According to r2SCAN + SOC, cubic titanium platinum silicide TiPtSi (#216) has a valence split off energy of 0.58 eV, a valence spin splitting of 0.00 meV and a conduction spin splitting of 0.00 meV.